ZrCoSn in P-62m, treated as non-magnetic
functional: r²SCAN
density: 8.55 g/cm^3
cohesive energy of the solid: 4.97 eV per atom
electronic density of states at the Fermi level N(E_F): 0.272 per eV per atom

ThNi₂H₂ in P6/mmm
functional: r2SCAN+rVV10
magnetization M: 0.00 μ_B/atom

MgTe in Fm-3m
functional: r2SCAN+D3(BJ)
E_f: -1.00 eV per atom
experiment: MgTe (wurtzite (B4), P63mc): formation enthalpy = -208 kJ/mol (298 K)

ZrSiC2 in R3m
functional: PET-MAD-S 1.6+D3(BJ) (machine-learned potential)
elastic stiffness c44: 26.64 GPa
ν_H: 0.333
longitudinal acoustic velocity (polycrystalline average): 7.301 km s⁻¹
S-wave velocity of the polycrystalline material: 3.657 km s⁻¹
Debye temperature (elastic): 515.9 K